## AlBAs2 in P-4m2, +1% biaxial strain parallel to (001)
r2SCAN results
volume per atom: 18 Å³/atom

## WSc2Si2 in P4/mbm
r2SCAN results
volume per atom: 17 Å³/atom

## GaCu2Mn in P4/mmm
r2SCAN results
remark: not the ground state
volume per atom: 13 Å³/atom

## MgDy2S4 in Fd-3m
r2SCAN results
volume per atom: 25 Å³/atom

## H5NBr2 in Imm2, at 6 gigapascals
rVV10 results
volume per atom: 13 Å³/atom

## PtY2Te2 in R-3m
r2SCAN results
volume per atom: 32 Å³/atom

## ZnMgCd2S2Se2 in Pm
PET-OMAD-S (machine-learned potential) results
volume per atom: 24 Å³/atom

## SnGeTe2 in P21/m
r2SCAN results
volume per atom: 30 Å³/atom

## PuAgCs2I6 in C2/m
r2SCAN+U results
volume per atom: 45 Å³/atom

## In3CuPt2La3 in P-62m
HSE06 results
volume per atom: 24 Å³/atom

## W2AlB in P63/mmc
r2SCAN results
volume per atom: 14 Å³/atom

## AlAgSiS4 in I-4
r2SCAN results
volume per atom: 21 Å³/atom

## AlGa2N3 in Cmc2_1
r2SCAN results
volume per atom: 11 Å³/atom

## SnSi2N4 in Pm
GFN1-xTB (tight binding) results
volume per atom: 12 Å³/atom

## Zr3(CN2)N3 in R3m
r2SCAN results
volume per atom: 13 Å³/atom

## Fe8Al2Si in C2/m
r2SCAN results
volume per atom: 12 Å³/atom

## NaNCO in Cmcm, at 8 gigapascals
rev-vdW-DF2 results
volume per atom: 12 Å³/atom

## Al2Cu2SeSTe2 in C2, uniaxially strained by +1.5% along [010]
optB88-vdW results
volume per atom: 24 Å³/atom

## Sc2PdGa2 in Amm2
PBEsol results
volume per atom: 18 Å³/atom

## Cu2RuCa3 in Cmcm, spin-unpolarized
r2SCAN results
volume per atom: 24 Å³/atom

## Ba2V2O7 in C2/m
PBEsol results
volume per atom: 18 Å³/atom

## Ta4GaC3 in P63/mmc
r2SCAN results
volume per atom: 13 Å³/atom

## In2Mn2Ba in I4/mmm
vdW-DF-cx results
volume per atom: 25 Å³/atom

## Tb2NdNa3S6 in C2/m
r2SCAN results
volume per atom: 23 Å³/atom